| Crystal | Symmetry | Method | Remark | Result |
|---|---|---|---|---|
| FePt$_6$Cd | P4/mmm | DFT-PBEsol | another spin order may be lower | magnetic moment 4.12 μB per formula unit |
| MnFePdNi | P2/m | DFT-PBEsol | not the ground state | magnetic moment 7.25 μB per formula unit |
| CsCu$_8$ | P$\bar{3}$m1 | r2SCAN+rVV10 | - | total spin moment per formula unit 0.00 μB |
| Ag$_2$HgGeS$_4$ | Pc | r2SCANh | - | magnetic moment 0.00 μB per formula unit |